r²SCAN run on Li15Nb16O48 [R3] finished: formation energy relative to the convex hull = 24 meV per atom, crystal binding energy relative to isolated atoms = 6.09 eV per atom, density of states at the Fermi energy = 0.21 per eV per atom, band-structure Sommerfeld coefficient γ_band = 38.7 mJ/(mol K²), theoretical density = 4.62 g/cm³
r²SCAN run on Y3Rh2Pd [#123] finished: formation energy relative to the convex hull = 9 meV per atom, crystal binding energy relative to isolated atoms = 5.44 eV per atom, density of states at the Fermi energy = 0.55 per eV per atom, band-structure Sommerfeld coefficient γ_band = 7.80 mJ/(mol K²), theoretical density = 7.85 g/cm³
r²SCAN run on YAsSe [#139] finished: formation energy relative to the convex hull = 39 meV per atom, crystal binding energy relative to isolated atoms = 4.79 eV per atom, density of states at the Fermi energy = 0.12 per eV per atom, band-structure Sommerfeld coefficient γ_band = 0.87 mJ/(mol K²), theoretical density = 6.02 g/cm³
PBEsol+DMFT run on NbRh [#123] finished: electronic heat capacity coefficient = 4.296 mJ/(mol K²)